Formula	Symmetry	Method	γ$_{surf}$ [J/m^2]
As$_2$AuCuTb(01$\bar{1}$1)	P3m1	r2SCAN	0.48